Bi3Sb4 in R-3m, start: r²SCAN / G₀W₀@r2SCAN / τ_e at 2 eV (G₀W₀) 12.4 fs / G₀W₀ IMFP for 2 eV electrons 21.0 nm / G0W0 hole lifetime at 2 eV 6.5 fs / inelastic mean free path (IMFP) of 2 eV holes from G₀W₀ 6.6 nm / G₀W₀ IMFP for 5 eV electrons 2.8 nm
tetragonal Ti3Ge2 in #127 / G₀W₀@r2SCAN / τ_e at 2 eV (G₀W₀) 5.3 fs / G₀W₀ IMFP for 2 eV electrons 0.9 nm / G₀W₀ IMFP for 5 eV electrons 0.3 nm / G0W0 hole lifetime at 2 eV 4.9 fs / inelastic mean free path (IMFP) of 2 eV holes from G₀W₀ 1.5 nm